First-principles data

r²SCAN+rVV10 run on amorphous Ta65Sc35 oxide (remark: a learned potential made the glass; this method failed its lab check; its conductivities tend to be low) finished: diffuson thermal conductivity (Allen-Feldman) at 300 K = 0.807 W/(m·K), heat diffusivity at 300 K = 0.342 mm²/s